Simulation summary

1. rhombohedral Zr₂Mg (R3̄m): r2SCAN meta-GGA a-axis plasma energy 4.1 eV, c-axis plasma frequency 1.6 eV
2. Heusler VCo₂Si: DFT (PBEsol) majority-spin plasma energy 3.5 eV, majority-spin density of states at the Fermi level 0.72 per eV per atom, majority-spin electron–phonon coupling constant λ 0.88, transport EPC parameter in the majority spin channel 0.88, spin-resolved plasma frequency (minority channel) 1.4 eV, minority-spin DOS at EF 0.56 per eV per atom
3. orthorhombic LaTe₂ (lanthanum ditelluride) (Pma2): PBEsol + SOC unscreened plasma energy ħω_pl 4.5 eV, ⟨v_F²⟩^(1/2) 1.08 ×10⁶ m/s, Allen–Dynes logarithmically averaged phonon energy 6.3 meV, coupling-weighted RMS phonon energy 8.5 meV, λ⟨ω²⟩ 43 meV², energy below which phonons contribute 50% of the EPC constant λ 6.7 meV
4. HoCuSb2 (P4/nmm): r2SCAN meta-GGA unscreened plasma energy ħω_pl 5.1 eV, ⟨v_F²⟩^(1/2) 0.87 ×10⁶ m/s, DOS at EF summed over both spin channels 0.30 per eV per atom, λep 0.42, transport EPC parameter 0.47, λtr-weighted median phonon energy 12 meV
5. shandite-type Tl₂Pd₃S₂: PBEsol + SOC unscreened plasma energy ħω_pl 2.6 eV, ⟨v_F²⟩^(1/2) 0.35 ×10⁶ m/s, Allen–Dynes logarithmically averaged phonon energy 9.6 meV, coupling-weighted RMS phonon energy 16 meV, λ⟨ω²⟩ 94 meV², energy below which phonons contribute 50% of the EPC constant λ 9.1 meV
6. Sc3PtAl3Ge2 (P-62m): PBEsol + SOC a-axis plasma energy 3.2 eV, c-axis plasma frequency 2.6 eV
7. 1T-zirconium ditelluride: PBEsol + SOC a-axis plasma energy 3.4 eV, c-axis plasma frequency 1.9 eV
8. hexagonal Sc₃P₂Te (P6₃/mmc): r2SCAN meta-GGA a-axis plasma energy 3.7 eV, c-axis plasma frequency 0.46 eV
9. tetragonal Zn₁₂Tm (I4/mmm): r2SCAN meta-GGA unscreened plasma energy ħω_pl 6.0 eV, ⟨v_F²⟩^(1/2) 1.09 ×10⁶ m/s, DOS at EF summed over both spin channels 0.17 per eV per atom, λep 0.29, transport EPC parameter 0.30, λtr-weighted median phonon energy 11 meV
10. tetragonal SnGaRh₄Mg₂ (P4/mmm): PBEsol + SOC unscreened plasma energy ħω_pl 4.4 eV, ⟨v_F²⟩^(1/2) 0.71 ×10⁶ m/s, DOS at EF summed over both spin channels 0.21 per eV per atom, λep 0.06, transport EPC parameter 0.08, λtr-weighted median phonon energy 17 meV
11. GdAs (Fm-3m): DFT (PBEsol) plasma frequency per spin channel 1.3 eV, DOS at EF per spin channel 0.063 per eV per atom, EPC constant λ (each spin) 0.09, transport electron-phonon coupling constant for each spin channel 0.10
12. cubic ordered W₀.₇₅Mo₀.₂₅ (Fm3̄m): r2SCAN meta-GGA unscreened plasma energy ħω_pl 7.3 eV, ⟨v_F²⟩^(1/2) 0.89 ×10⁶ m/s, DOS at EF summed over both spin channels 0.41 per eV per atom, λep 0.29, transport EPC parameter 0.28, λtr-weighted median phonon energy 21 meV